Nb₂SrKO₆F in Immm, orthorhombic, absolute temperature 300 K / r2SCAN / lattice thermal conductivity (a) 3.8 W/(m K) / lattice thermal conductivity (b) 3.5 W/(m K) / lattice thermal conductivity (c) 1.2 W/(m K)
ZrGe₂ in Cmcm, orthorhombic / r2SCAN / highest mode slope 4.0 cm-1/GPa / highest mode Gruneisen parameter 1.82 / least Gruneisen parameter of modes from 50 cm-1 1.3 / bulk modulus 115 GPa